First-principles data

| Crystal | Symmetry | Method | Result |
|---|---|---|---|
| TlNpTaO6 | Imma | DFT (r2SCAN) | Np spin moment magnitude (with SOC) 0.94 μB |
| Pb3MnCl8 | C222 | r²SCAN+U+rVV10 | Mn spin moment magnitude (with SOC) 4.50 μB; total spin mag. moment incl. SO coupling 5.00 μB per formula unit |
| NiIr5 | Pmmn | DFT (r2SCAN) | Ni spin moment magnitude (with SOC) 0.28 μB |
| CePd2Sn3 | Pbcm | DFT (r2SCAN) | Ce spin moment magnitude (with SOC) 1.03 μB |
| Rb2CrI5 | Cm | r²SCAN+U+rVV10 | Cr spin moment magnitude (with SOC) 3.17 μB |
| TlCu2MnTe4 | I-42m | r²SCAN+rVV10 | Mn spin moment magnitude (with SOC) 4.15 μB; total spin mag. moment incl. SO coupling 4.06 μB per formula unit |
| Rb3U3VS8 | R-3m | r²SCAN+rVV10 | U spin moment magnitude (with SOC) 2.05 μB; V spin moment magnitude (with SOC) 2.36 μB; total spin mag. moment incl. SO coupling 9.66 μB per formula unit |
| EuReO4 | Cmcm | DFT (r2SCAN) | Eu spin moment magnitude (with SOC) 6.30 μB |
| Ta6V3Co3C2 | Imm2 | DFT (r2SCAN) | Co spin moment magnitude (with SOC) 1.22 μB; total spin mag. moment incl. SO coupling 3.71 μB per formula unit |
| UTeS | Pnma | DFT (r2SCAN) | U spin moment magnitude (with SOC) 1.87 μB |
| FrPu2F8 | C2/m | DFT (r2SCAN) | Pu spin moment magnitude (with SOC) 3.86 μB; total spin mag. moment incl. SO coupling 8.69 μB per formula unit |
| Cs2LiAmCl6 | Fm-3m | r²SCAN+rVV10 | Am spin moment magnitude (with SOC) 5.52 μB; total spin mag. moment incl. SO coupling 5.83 μB per formula unit |
| AuAlCr4S8 | F-43m | DFT (r2SCAN) | Cr spin moment magnitude (with SOC) 2.74 μB |
| Ba3U2O4N3 | Immm | DFT (r2SCAN) | U spin moment magnitude (with SOC) 0.44 μB |
| Co3Rh2Pt2 | C2/m | DFT (r2SCAN) | Co spin moment magnitude (with SOC) 2.17 μB; Rh spin moment magnitude (with SOC) 0.73 μB; Pt spin moment magnitude (with SOC) 0.38 μB; total spin mag. moment incl. SO coupling 8.29 μB per formula unit |
| Sn3VBr8 | R-3m | r²SCAN+U+rVV10 | V spin moment magnitude (with SOC) 2.61 μB |
| NaTl3U2S6 | C2/m | r²SCAN+rVV10 | U spin moment magnitude (with SOC) 1.70 μB; total spin mag. moment incl. SO coupling 3.73 μB per formula unit |
| NiCrTeO6 | P-31c | r²SCAN+U | Ni spin moment magnitude (with SOC) 1.74 μB; Cr spin moment magnitude (with SOC) 1.76 μB |
| Rb2Y2PaTe6 | C2/m | r²SCAN+rVV10 | Pa spin moment magnitude (with SOC) 0.96 μB; total spin mag. moment incl. SO coupling 0.94 μB per formula unit |
| Ba2NpMoO6 | I4/m | r²SCAN+U | Np spin moment magnitude (with SOC) 1.73 μB; Mo spin moment magnitude (with SOC) 1.65 μB |
| Ta3Fe3N | Fd-3m | DFT (r2SCAN) | Fe spin moment magnitude (with SOC) 2.64 μB; total spin mag. moment incl. SO coupling 7.00 μB per formula unit |
| Fe2Pd9Te | P4/mmm | DFT (r2SCAN) | Fe spin moment magnitude (with SOC) 3.60 μB |
| Ba8Y4CuW3O24 | I4/mmm | DFT (r2SCAN) | Cu spin moment magnitude (with SOC) 0.67 μB |
| PbMnPuO5 | P-1 | r²SCAN+U | Mn spin moment magnitude (with SOC) 3.85 μB; Pu spin moment magnitude (with SOC) 2.21 μB; total spin mag. moment incl. SO coupling 6.90 μB per formula unit |
| Ba2YUS6 | P21/c | r²SCAN+rVV10 | U spin moment magnitude (with SOC) 1.06 μB |
| FeIrPt2 | Cmmm | DFT (r2SCAN) | Fe spin moment magnitude (with SOC) 3.40 μB; Ir spin moment magnitude (with SOC) 0.38 μB; Pt spin moment magnitude (with SOC) 0.31 μB; total spin mag. moment incl. SO coupling 4.29 μB per formula unit |
| KBiMnCl6 | P-31c | r²SCAN+U+rVV10 | Mn spin moment magnitude (with SOC) 4.50 μB; total spin mag. moment incl. SO coupling 5.00 μB per formula unit |
| NpMoO4(OH)2 | P-1 | r²SCAN+U | Np spin moment magnitude (with SOC) 1.65 μB; Mo spin moment magnitude (with SOC) 0.52 μB; total spin mag. moment incl. SO coupling 2.91 μB per formula unit |
| K4Ac3PuO8 | R-3m | DFT (r2SCAN) | Pu spin moment magnitude (with SOC) 4.28 μB; total spin mag. moment incl. SO coupling 4.85 μB per formula unit |
| Hf3Fe2Pd2As4 | Pm | DFT (r2SCAN) | Fe spin moment magnitude (with SOC) 2.44 μB; total spin mag. moment incl. SO coupling 4.13 μB per formula unit |
| Ba2AlSnS5 | Cmc21 | r²SCAN+rVV10 | Sn spin moment magnitude (with SOC) 0.16 μB |
| HgTi2Br6 | C2/m | r²SCAN+U+rVV10 | Ti spin moment magnitude (with SOC) 0.89 μB; total spin mag. moment incl. SO coupling 2.00 μB per formula unit |